First-principles data

Q: What does DFT (PBEsol) give for Al3As2Sb (P3m1)?
A: The standard entropy at 298.15 K is 179.22 J/(mol K).

Task: estimate the DFT (PBEsol) result for Al2La6CO (Fm-3m).
Answer: orientation-averaged linear thermal expansion coefficient αL(300 K) 7.481 ppm/°C, Grüneisen parameter at 300 K 0.983, CP(T = 300 K) 240.4 J/(mol K) and standard entropy at 298.15 K 391.2 J/(mol K)

Q: What does r2SCAN meta-GGA give for TaIrPd (Cmcm)?
A: The formation energy relative to the convex hull is 22 meV per atom, the crystal binding energy relative to isolated atoms is 6.97 eV per atom, the Fermi-level density of states is 0.32 per eV per atom, the unrenormalized Sommerfeld coefficient γ0 is 2.28 mJ/(mol K²), the ρ is 17.12 g/cm^3 and the formation energy with SOC is -0.582 eV per atom.

Q: What does r2SCAN meta-GGA give for Zn11Y (I41/amd)?
A: The formation energy relative to the convex hull is 0.0 meV per atom, the crystal binding energy relative to isolated atoms is 1.92 eV per atom, the Fermi-level density of states is 0.21 per eV per atom, the unrenormalized Sommerfeld coefficient γ0 is 5.9 mJ/(mol K²) and the ρ is 7.36 g/cm^3.